[optB88-vdW] SrS (space group #225), cell parameters taken from BaS (remark: doubtful): electron effective mass m* = 0.26 mₑ
[MACE-MPA-0+D3(BJ) (machine-learned potential)] ZrSi2N4 (space group #6): formation energy = -1.1 eV per atom